Q: What does DFT (r2SCAN) give for Ca2Rh3Ir intermetallic (space group R-3m)?
A: The energy above the hull (EAH) is 7 meV/atom, the atomization energy per atom is 5.07 eV atom⁻¹, the density of states at the Fermi energy is 0.78 per eV per atom, the γ_bare is 10.98 mJ/(mol K²), the mass per unit volume is 9.11 g/cm³ and the ΔE_f with SOC is -0.473 eV atom⁻¹.

Task: estimate the DFT (r2SCAN) result for Zr5Ru4Rh (space group P4/mmm).
Answer: energy above the hull (EAH) 16 meV/atom, atomization energy per atom 6.64 eV atom⁻¹, density of states at the Fermi energy 0.37 per eV per atom, γ_bare 8.6 mJ/(mol K²) and mass per unit volume 9.21 g/cm³

Q: What does DFT (r2SCAN) give for α-pentatantalum trisilicide (Ta5Si3)?
A: The specific heat (300 K) is 0.182 kJ/(kg K) and the electronic contribution to the heat capacity is 1.6 J/(mol K).

Q: What does DFT (r2SCAN) give for Hf3Nb3Al2 intermetallic (space group Pmmm)?
A: The energy above the hull (EAH) is 52 meV/atom, the atomization energy per atom is 5.91 eV atom⁻¹, the density of states at the Fermi energy is 0.98 per eV per atom, the γ_bare is 18.48 mJ/(mol K²), the mass per unit volume is 9.59 g/cm³ and the ΔE_f with SOC is -0.222 eV atom⁻¹.

Task: estimate the DFT (r2SCAN) result for chromium tin nitride (Cr3SnN) (space group P-4m2).
Answer: heat capacity C_p at 300 K 113.5 J/(mol K), specific heat (300 K) 0.393 kJ/(kg K) and electronic contribution to the heat capacity 2.0 J/(mol K)

Task: estimate the PBEsol+DMFT result for Cr3PtN (space group P-4m2).
Answer: Sommerfeld parameter γ 29.540 mJ/(mol K²)

Q: What does DFT (r2SCAN) give for WRhPt4 intermetallic (space group Pmmm)?
A: The energy above the hull (EAH) is 63 meV/atom, the atomization energy per atom is 6.22 eV atom⁻¹, the density of states at the Fermi energy is 0.69 per eV per atom, the γ_bare is 9.72 mJ/(mol K²), the mass per unit volume is 19.64 g/cm³ and the ΔE_f with SOC is -0.184 eV atom⁻¹.

Task: estimate the r2SCAN+rVV10 result for Tl3Ba2NpTe6 (space group C2/m).
Answer: energy above the hull (EAH) 92 meV/atom, atomization energy per atom 3.68 eV atom⁻¹, density of states at the Fermi energy 0.52 per eV per atom, γ_bare 14.8 mJ/(mol K²), mass per unit volume 6.84 g/cm³ and ΔE_f with SOC -1.026 eV atom⁻¹

Q: What does DFT (r2SCAN) give for Sr3PtZn3 intermetallic (space group C2/m)?
A: The energy above the hull (EAH) is 21 meV/atom, the atomization energy per atom is 2.66 eV atom⁻¹, the density of states at the Fermi energy is 0.62 per eV per atom, the γ_bare is 10.15 mJ/(mol K²), the mass per unit volume is 5.69 g/cm³ and the ΔE_f with SOC is -0.437 eV atom⁻¹.

Task: estimate the r2SCAN+rVV10 result for amorphous Si86Ca8B6 oxynitride with 35% N (remark: a learned potential made the glass).
Answer: phonon entropy at 300 K 1.53 k_B per atom and zero-point vibrational energy (ZPVE) 106 meV/atom

Task: estimate the DFT (r2SCAN) result for rock-salt ZrC (space group Fm-3m).
Answer: phonon entropy at 50 K 0.8 J/(mol K), phonon entropy at 100 K 6.0 J/(mol K), phonon entropy at 200 K 20.4 J/(mol K), phonon entropy at 298 K 33.8 J/(mol K), phonon entropy at 600 K 63.6 J/(mol K) and phonon entropy at 1000 K 87.8 J/(mol K)
Experimentally, ZrC (Fm-3m) has a standard entropy of 33.3 J/(mol K) (cubic, 298 K).

Task: estimate the DFT (r2SCAN) result for V6SnGe (space group Pm-3).
Answer: energy above the hull (EAH) 40 meV/atom, atomization energy per atom 4.62 eV atom⁻¹, density of states at the Fermi energy 1.30 per eV per atom, γ_bare 24.56 mJ/(mol K²), mass per unit volume 7.26 g/cm³ and ΔE_f with SOC -0.226 eV atom⁻¹

Q: What does DFT (r2SCAN) give for zirconium platinum carbide (Zr4PtC2) (space group Cmcm)?
A: The energy above the hull (EAH) is 30 meV/atom, the atomization energy per atom is 7.19 eV atom⁻¹, the density of states at the Fermi energy is 0.43 per eV per atom, the γ_bare is 7.07 mJ/(mol K²), the mass per unit volume is 8.41 g/cm³ and the ΔE_f with SOC is -0.948 eV atom⁻¹.

Q: What does DFT (r2SCAN) give for Zr2Pd2Cu2InAl (space group P-4m2)?
A: The energy above the hull (EAH) is 10 meV/atom, the atomization energy per atom is 4.75 eV atom⁻¹, the density of states at the Fermi energy is 0.37 per eV per atom, the γ_bare is 7.04 mJ/(mol K²) and the mass per unit volume is 8.38 g/cm³.

Task: estimate the DFT (r2SCAN) result for YPt7 intermetallic (space group Fm-3m).
Answer: energy above the hull (EAH) 53 meV/atom, atomization energy per atom 5.99 eV atom⁻¹, density of states at the Fermi energy 1.08 per eV per atom, γ_bare 20.48 mJ/(mol K²), mass per unit volume 18.63 g/cm³ and ΔE_f with SOC -0.473 eV atom⁻¹

Q: What does DFT (r2SCAN) give for La2RhSi2 (space group C2/m)?
A: The energy above the hull (EAH) is 39 meV/atom, the atomization energy per atom is 5.45 eV atom⁻¹, the density of states at the Fermi energy is 0.79 per eV per atom, the γ_bare is 9.30 mJ/(mol K²) and the mass per unit volume is 6.21 g/cm³.

Task: estimate the r2SCAN+rVV10 result for a-Ta-La-O (cation ratio Ta:La = 67:33) (remark: a learned potential made the glass).
Answer: phonon entropy at 300 K 2.66 k_B per atom and zero-point vibrational energy (ZPVE) 66.5 meV/atom

Q: What does r2SCAN+rVV10 give for LiPdBr6 (space group C2/m)?
A: The energy above the hull (EAH) is 134 meV/atom, the atomization energy per atom is 2.36 eV atom⁻¹, the density of states at the Fermi energy is 0.24 per eV per atom, the γ_bare is 4.56 mJ/(mol K²) and the mass per unit volume is 3.75 g/cm³.

Task: estimate the r2SCAN+rVV10 result for indium selenide (In11Se16) (space group P-4m2).
Answer: energy above the hull (EAH) 11 meV/atom, atomization energy per atom 3.34 eV atom⁻¹, density of states at the Fermi energy 0.14 per eV per atom, γ_bare 8.9 mJ/(mol K²) and mass per unit volume 5.77 g/cm³

Q: What does PBEsol+DMFT give for VIr3 intermetallic (space group Pm-3m)?
A: The Sommerfeld parameter γ is 5.328 mJ/(mol K²).

Q: What does PBEsol+DMFT give for Cu2VTeS3 (space group Cm) (+0.75% biaxial strain in the (001) plane)?
A: The Sommerfeld parameter γ is 11.403 mJ/(mol K²).

Q: What does DFT (r2SCAN) give for CaPt2Au3 intermetallic (space group P6/mmm)?
A: The energy above the hull (EAH) is 79 meV/atom, the atomization energy per atom is 4.39 eV atom⁻¹, the density of states at the Fermi energy is 0.31 per eV per atom, the γ_bare is 4.44 mJ/(mol K²), the mass per unit volume is 14.41 g/cm³ and the ΔE_f with SOC is -0.436 eV atom⁻¹.

Q: What does r2SCAN+U give for Ba3FeIr2O9 (space group P63/mmc)?
A: The phonon entropy at 50 K is 32 J/(mol K), the phonon entropy at 100 K is 108 J/(mol K), the phonon entropy at 200 K is 252 J/(mol K), the phonon entropy at 298 K is 366 J/(mol K), the phonon entropy at 600 K is 602 J/(mol K) and the phonon entropy at 1000 K is 786 J/(mol K).

Task: estimate the DFT (r2SCAN) result for Ti2Mo13 intermetallic (space group P-1).
Answer: energy above the hull (EAH) 0.0 meV/atom, atomization energy per atom 5.60 eV atom⁻¹, density of states at the Fermi energy 0.50 per eV per atom, γ_bare 17.7 mJ/(mol K²) and mass per unit volume 9.52 g/cm³